DFT results

We ran r2SCAN+rVV10 on monoclinic aluminum niobium telluride AlNb2Te4 (P21/c) and found that its energy above the convex hull is 0.0 meV atom⁻¹, its cohesive energy is 4.48 eV/atom, its density of states at the Fermi level is 0.37 per eV per atom, its bare linear specific-heat coefficient γ_b is 6.02 mJ/(mol K²), its calculated density is 6.45 g/cm^3 and its E_form (SOC) is -0.577 eV/atom. When cubic perovskite BaNbO3 (Pm-3m) is calculated with LDA, the lowest Γ-point phonon frequency excluding acoustic modes (imaginary reported as negative) is 129.1 cm^-1, the direction-averaged CLTE at 300 K is 5.867 ppm/°C, the thermodynamic Grüneisen parameter γ_th at 300 K is 1.409, the constant-pressure heat capacity (Cp) at 300 K is 102.05 J/(mol K) and the entropy at 298.15 K is 110.60 J/(mol K). When tetragonal intermetallic Ta5Ga3 (I4/mcm) is calculated with r2SCAN, harmonic, the upper-to-lower edge frequency ratio of the lowest phonon band gap (r2SCAN, 1 if no gap) is 1.09, the zero-point energy (r2SCAN) is 30.3 meV atom⁻¹ and the DFT (r2SCAN) vibrational entropy at T = 298 K is 271.2 J/(mol K). When orthorhombic tantalum cobalt selenide TaCoSe5 (Cmcm) is calculated with PBEsol+DMFT, the Sommerfeld constant is 10.094 mJ/(mol K²).